According to r²SCAN, CaCuSn (space group Imm2) has an energy above the ground-state hull of 4 meV per atom, a cohesive energy Ec of 3.58 eV atom⁻¹, a density of states at the Fermi level of 0.34 per eV per atom, a band value of the electronic specific heat coefficient of 2.43 mJ/(mol K²), a density of 5.56 g/cm^3 and a SOC-corrected formation energy of -0.497 eV atom⁻¹.
At the PBEsol+DMFT level, VP₄ (vanadium tetraphosphide) (space group C2/c, no. 15) shows an electronic specific heat coefficient Cel/T of 8.850 mJ/(mol K²).
According to r²SCAN, ScNi₂Ga₂ (space group I4/mmm, no. 139) has an energy above the ground-state hull of 84 meV per atom, a cohesive energy Ec of 4.33 eV atom⁻¹, a density of states at the Fermi level of 0.62 per eV per atom, a band value of the electronic specific heat coefficient of 7.30 mJ/(mol K²) and a density of 6.76 g/cm^3.
According to r²SCAN+U, Ca2CoTeO6 (space group P21/c) has a constant-volume heat capacity at 50 K of 24 J/(mol K), a constant-volume heat capacity at 100 K of 78 J/(mol K), a constant-volume heat capacity at 200 K of 155 J/(mol K), a constant-volume heat capacity at 298 K of 194 J/(mol K), a constant-volume heat capacity at 600 K of 232 J/(mol K) and a constant-volume heat capacity at 1000 K of 243 J/(mol K).
According to r²SCAN+rVV10, Eu₃US₆ (space group R3̄, no. 148) has an energy above the ground-state hull of 38 meV per atom, a cohesive energy Ec of 5.27 eV atom⁻¹, a density of states at the Fermi level of 1.28 per eV per atom, a band value of the electronic specific heat coefficient of 30.2 mJ/(mol K²), a density of 5.36 g/cm^3 and a SOC-corrected formation energy of -2.128 eV atom⁻¹.
At the PET-OMAD-S (machine-learned potential) level, NbMo (space group Imma, no. 74) shows a wavenumber of the lowest-lying optical phonon at the Brillouin zone centre (negative if imaginary) of 173.9 cm^-1, a mean linear expansion coefficient α at 300 K of 6.038 ppm/°C, a mode-averaged Grüneisen parameter at T = 300 K of 1.534, a Cp(300 K) of 47.10 J/(mol K) and a S(298.15 K) of 60.16 J/(mol K).
According to r²SCAN, Mg₃In (space group P6₃/mmc, no. 194) has a constant-volume heat capacity at 50 K of 31.2 J/(mol K), a constant-volume heat capacity at 100 K of 66.0 J/(mol K), a constant-volume heat capacity at 200 K of 88.8 J/(mol K), a constant-volume heat capacity at 298 K of 94.4 J/(mol K), a constant-volume heat capacity at 600 K of 98.4 J/(mol K) and a constant-volume heat capacity at 1000 K of 99.2 J/(mol K).
According to PBEsol+DMFT, a (001)-oriented surface of lacunar spinel V₄GeSe₈ (space group F4̄3m, no. 216) (15.1 Å film) has an electronic specific heat coefficient Cel/T of 98.27 mJ/(mol K²).
At the r²SCAN level, YPd₂Ga₃ (space group P6/mmm, no. 191) shows an energy above the ground-state hull of 7 meV per atom, a cohesive energy Ec of 4.26 eV atom⁻¹, a density of states at the Fermi level of 0.32 per eV per atom, a band value of the electronic specific heat coefficient of 4.56 mJ/(mol K²) and a density of 8.19 g/cm^3.
At the PBEsol+DMFT level, a (100)-oriented surface of CuAl2-type iron digermanide (FeGe2) (11.6 Å film) shows an electronic specific heat coefficient Cel/T of 28.437 mJ/(mol K²).
According to r²SCAN, harmonic, at constant volume, ordered Cr₂Ga₀.₅Al₀.₅C (space group P6̄m2, no. 187) has a harmonic phonon specific heat Cph at 298 K using the r2SCAN functional of 78.8 J/(mol K).
According to r²SCAN, Ca(HSeO₃)₂·H₂O (space group P1̄, no. 2) has a constant-volume heat capacity at 50 K of 45 J/(mol K), a constant-volume heat capacity at 100 K of 102 J/(mol K), a constant-volume heat capacity at 200 K of 171 J/(mol K), a constant-volume heat capacity at 298 K of 213 J/(mol K), a constant-volume heat capacity at 600 K of 274 J/(mol K) and a constant-volume heat capacity at 1000 K of 305 J/(mol K).
According to r²SCAN, Ba₈Sr₆Ir (space group R3̄, no. 148) has an energy above the ground-state hull of 2 meV per atom, a cohesive energy Ec of 2.37 eV atom⁻¹, a density of states at the Fermi level of 0.87 per eV per atom, a band value of the electronic specific heat coefficient of 30.6 mJ/(mol K²), a density of 3.40 g/cm^3 and a SOC-corrected formation energy of -0.080 eV atom⁻¹.
At the r²SCAN level, Hf₄ZnAl (space group C2/m, no. 12) shows an energy above the ground-state hull of 31 meV per atom, a cohesive energy Ec of 5.33 eV atom⁻¹, a density of states at the Fermi level of 0.56 per eV per atom, a band value of the electronic specific heat coefficient of 7.86 mJ/(mol K²), a density of 11.23 g/cm^3 and a SOC-corrected formation energy of -0.245 eV atom⁻¹.
According to PBEsol+DMFT, TaMnGe (space group P6̄2m, no. 189) has an electronic specific heat coefficient Cel/T of 18.378 mJ/(mol K²).
At the r²SCAN level, SrPd₈Ga₄ (space group I4/mmm, no. 139) shows an energy above the ground-state hull of 76 meV per atom, a cohesive energy Ec of 4.16 eV atom⁻¹, a density of states at the Fermi level of 0.32 per eV per atom, a band value of the electronic specific heat coefficient of 9.6 mJ/(mol K²) and a density of 9.67 g/cm^3.